{"formula": "kyanite (Al2SiO5)", "sg": "P-1", "xc": "SevenNet-l3i5 (machine-learned potential)", "volume of the conventional unit cell (32 atoms) [Å³]": 303.2, "volume per atom [Å³]": 9.476}
{"formula": "Ge3N4", "sg": "I-43d", "xc": "PET-OMat-S (machine-learned potential)", "volume of the conventional unit cell (28 atoms) [Å³]": 326.1}
{"formula": "BePO2F3", "sg": "Ima2", "xc": "r2SCAN meta-GGA", "volume of the conventional unit cell (Z = 4) [Å³]": 390.3, "volume per atom [Å³]": 13.94}
{"formula": "TiTaSi4", "sg": "F222", "xc": "DFT (PBE)", "volume of the conventional unit cell (24 atoms) [Å³]": 346.1}
{"formula": "CuMn2Ge2O6(OH)4", "sg": "P21/c", "xc": "PBE0", "volume of the conventional unit cell [Å³]": 339.7, "number of atoms in the cell": 38}
{"formula": "CaCd15Be8O24", "sg": "P1", "xc": "r2SCANh", "volume of the conventional unit cell (Z = 1) [Å³]": 575.5}
{"formula": "Ti6PtSn2", "sg": "P-62m", "xc": "r2SCAN meta-GGA", "volume of the conventional unit cell [Å³]": 162.8, "number of atoms in the cell": 9}
{"formula": "Si4GeSn3", "sg": "Cm", "xc": "r2SCAN meta-GGA", "volume of the conventional unit cell [Å³]": 408.4, "number of atoms in the cell": 16, "volume per atom [Å³]": 25.53}